With SOGGA, we obtain for Y2S3 [P21/m] a bulk modulus of 65 GPa.